Q: What does DFT-LDA give for monoclinic C2N2NiSSe in Cm?
A: The unit cell volume (Z = 2) is 213.7 Å³ and the volume per atom is 15.26 Å³.

Q: What does r2SCAN meta-GGA give for TaCuSi in P-62m?
A: The unit cell volume (9 atoms) is 124.9 Å³.

Task: estimate the DFT-LDA result for InGaPAs in R3m.
Answer: unit cell volume (hexagonal axes) 281.6 Å³, number of formula units Z 3 and volume per atom 23.46 Å³

Q: What does DFT (PBEsol) give for Bi2S3 in P31c?
A: The unit cell volume is 495.5 Å³, the number of atoms in the cell is 20 and the volume per atom is 24.78 Å³.